{"compound": "monoclinic Y4CoCu3", "space_group": "Pm", "method": "DFT-r2SCAN", "volume of the unit cell [Å³]": 169.4, "number of formula units Z": 1}
{"compound": "Sc2Ti2Se7", "space_group": "C2/m", "method": "MACE-MPA-0 (machine-learned potential)", "unit-cell volume [Å³]": 623.2, "number of formula units Z": 2}
{"compound": "rhombohedral BiSbS3", "space_group": "R3m", "method": "PBE+D3(BJ)", "conventional cell volume (hexagonal axes, 15 atoms) [Å³]": 368.0, "volume per atom [Å³]": 24.53}
{"compound": "tetragonal RbK2PtO4", "space_group": "I-4m2", "method": "DFT-PBEsol", "unit-cell volume [Å³]": 286.8, "number of formula units Z": 2}